With r²SCAN, we obtain for hexagonal HoZnIn [P63/mmc, No. 194] a crystallographic density Dx of 8.64 g/cm³, an E_hull (compound itself excluded from the hull) of -13 meV atom⁻¹ and a Fermi-level density of states of 0.58 per eV per atom.